α-MnTe (10-10) [P63/mmc, #194] was studied in r²SCAN+rVV10, where its surface formation energy equals 0.61 J/m^2. Within r²SCAN+rVV10, Cs4PbO4 [P21/c, #14] is found to have an average Bader volume of Cs of 35.0 Å^3, an average Bader volume of Pb of 19.7 Å^3 and an average Bader volume of O of 18.4 Å^3. Within r2SCAN, CeNi2Al5 [Immm, #71] is found to have a second-order elastic constant C44 of 59.7 GPa, a second-order elastic constant C55 of 74.2 GPa and a second-order elastic constant C66 of 91.8 GPa. Ag2SiTe2Se [Cmc21] was studied in r²SCAN and r²SCAN+rVV10, where its electronic part of the relative permittivity (ε_el) equals 9.71, its ε_ion equals 2.54, its refractive index equals 3.12, its refractive index anisotropy (Δn) equals 0.251, its normal-incidence reflectivity from ε_∞ equals 0.264 and its optical polarizability equals 29.7 Å³ per formula unit. Within rev-vdW-DF2, Au2Al (110) [Fm-3m, #225] (12.7 Å film) (remark: doubtful: it includes the strain energy of another functional's geometry) is found to have a surface formation energy of 1.08 J/m^2. Within r²SCAN+U shifted to the HSE06 gap, Ba2AcUO6 [P21/c, #14] is found to have an energy at which direct absorption first reaches 1 per micrometre of 5.49 eV, a computed absorption threshold measured from the band-gap energy of 1.60 eV, an energy at which direct absorption first reaches 10 per micrometre of 5.74 eV, a 589 nm absorption coefficient due to k-conserving transitions of 0.00 per μm and a photovoltaic efficiency limit of a 0.5 μm film from direct optical transitions of 0.0 %. Within r²SCAN+rVV10, AlTe2 [C2/m] (remark: elastically unstable) is found to have a second-order elastic constant C44 of 6.1 GPa, a second-order elastic constant C55 of 17.7 GPa, a second-order elastic constant C66 of -5.4 GPa, a second-order elastic constant C15 of -0.5 GPa, a second-order elastic constant C25 of 4.4 GPa and a second-order elastic constant C35 of -0.3 GPa. Within r2SCAN, Sr4Cu3Ag [Pmm2] is found to have a shortest Cu–Cu distance of 2.51 angstrom, a closest Cu–Ag contact distance of 2.66 angstrom, a closest Sr–Cu contact distance of 3.11 angstrom and a closest Sr–Ag contact distance of 3.26 angstrom.